Task: estimate the r2SCAN with spin–orbit coupling result for calcium platinum oxide (CaPt3O6) in Cmmm, orthorhombic (remark: The undoped crystal's own electrons and holes change the coefficient by 10 μV/K or more up to 10¹⁸ per cm³ at 300 K, up to 10²⁰ at 600 K and up to 10²⁰ at 900 K, and the second set's often at heavier doping and lower temperature too. Those values hang on the gap, and on giving electrons and holes the same relaxation time. r2SCAN usually makes a gap too narrow. HSE06 gives these bands a gap of 1.02 eV).
Answer: intrinsic a-axis thermopower at 300 K -551 uV/K, intrinsic a-axis thermopower at 600 K -362 uV/K, intrinsic a-axis thermopower at 900 K -304 uV/K, intrinsic Seebeck coefficient along the b axis at 300 K -543 uV/K, intrinsic Seebeck coefficient along the b axis at 600 K -401 uV/K and intrinsic Seebeck coefficient along the b axis at 900 K -350 uV/K

Q: What does DFT (r2SCAN) give for the Y-Ni-Al compound Y3NiAl3 in C2/m, monoclinic?
A: The D(E_F) is 0.70 per eV per atom.

Q: What does hybrid DFT (HSE06) give for TlBi(SO4)2 in R-3, rhombohedral?
A: The calculated electronic band gap is 5.54 eV.

Q: What does r2SCAN+rVV10 give for cubic CaAuBi?
A: The average second-order on-site IFC of Ca atoms is 76 N/m, the average second-order on-site IFC of Au atoms is 69 N/m and the average second-order on-site IFC of Bi atoms is 94 N/m.

Q: What does r2SCAN+rVV10 give for LaSeCl in Pnma, orthorhombic (600 K)?
A: The median MFP of heat-carrying phonons is 7.1 nm, the median phonon group velocity (heat-carrying modes) is 2.2 km s⁻¹ and the median lifetime of the phonons responsible for heat conduction is 3.0 ps.

Q: What does DFT (r2SCAN) give for the Sr-Sc-Ni compound SrScNi10 in Pmmm, orthorhombic?
A: The plasma energy ħω_p is 3.81 eV, the root-mean-square Fermi velocity is 3.08 ×10⁵ m/s, the ρλ is 12.5 ×10⁻¹⁶ Ω m², the ω_p,min is 3.41 eV, the ω_p,max is 4.26 eV and the ρλ along the most favorable axis is 9.73 ×10⁻¹⁶ Ω m².

Task: estimate the r2SCAN with HSE06 band edges result for Pd in an interstitial position (Pd_i) in baddeleyite-type hafnium oxide (defect formation energy minimized over growth conditions).
Answer: defect formation energy at the valence band maximum (q = +4) -1.81 eV, defect formation energy at the valence band maximum (q = +3) -1.98 eV, defect formation energy at the valence band maximum (q = +2) -1.62 eV, defect formation energy at the valence band maximum (q = +1) 1.31 eV, defect formation energy at the valence band maximum (q = 0) 4.35 eV and defect formation energy at the valence band maximum (q = -1) 9.41 eV

Task: estimate the DFT (r2SCAN) result for the Nb-Rh-In compound NbRh4In3 in I4/mmm, tetragonal.
Answer: Re(ε) at 633 nm 11 and ε″(633 nm) 30

Task: estimate the DFT-PBEsol result for rubidium sodium phosphide (RbNa2P) in Fm-3m, cubic (remark: doubtful: two programs disagree under PBEsol; without LO-TO splitting).
Answer: highest Γ-point phonon frequency 157 cm-1

Task: estimate the hybrid DFT (HSE06) result for a (110) thin film of Ta-V-Mo compound Ta4VMo (thickness of about 9 Å, with substitution of the outermost V by Cr).
Answer: calculated electronic band gap 0.00 eV

Q: What does r2SCAN+rVV10 give for thallium chromium telluride (TlCrTe2) in P-3m1, trigonal?
A: The net magnetic moment μ is 0.00 Bohr magnetons per atom.

Q: What does hybrid DFT (HSE06) give for ordered Zr0.75Ti0.25Se2 in Cmmm, orthorhombic (+3% [010] uniaxial strain)?
A: The cell length a is 9.010 Å, the b-axis lattice constant is 9.302 Å, the unit-cell edge length c is 7.453 Å, the density ρ is 5.069 g/cc, the mean NN distance is 2.570 Å and the shortest Ti–neighbor distance in the first coordination shell is 2.484 Å.

Q: What does r2SCAN+U give for mercury cadmium plutonium oxide (HgCd2PuO6) in P1, triclinic?
A: The μ_Pu is 2.04 Bohr magnetons.

Task: estimate the rMS-RPBEl result for the Li-Yb-Cd compound LiYbCd in P-6m2, hexagonal.
Answer: electronic density of states near the Fermi level (within about 0.2 eV) 0.677 states/eV per atom

Q: What does DFT (r2SCAN) give for CuZn2GaS4 in I-42m?
A: The frequency of the strongest IR mode is 283 cm-1, the intensity of the strongest IR band is 754 km/mol, the ΣI_IR is 2003 km/mol and the wavenumber of the highest-lying longitudinal polar phonon is 379 cm-1.

Q: What does r2SCAN+U and HSE06 give for strontium chromium tin oxide (SrCr2SnO6) in R3, rhombohedral?
A: The maximum thickness-shear electromechanical coupling coefficient k² is 5.0 %, the maximum e_31,f of a clamped film is 0.85 C/m2 and the largest energy harvesting figure of merit e_31,f²/ε is 7.2 GPa.